HSE06+D3 run on SnO (space group Cmce), at 2 GPa finished: longest Sn bond length in the first coordination shell = 2.390 Å, ΔV/V = -6.871 %
HSE06 hybrid DFT run on SnTi2Ca2SiO10 (space group No. 5), +1.5% isotropic strain within the (010) plane finished: longest Sn bond length in the first coordination shell = 1.926 Å, ε_⊥ (normal to the (010) plane) = -0.994 %
r2SCAN meta-GGA run on Sn2Li2La3 (space group No. 71), +2.4% isotropic strain within the (001) plane finished: longest Sn bond length in the first coordination shell = 2.762 Å, ε_⊥ (normal to the (001) plane) = -1.856 %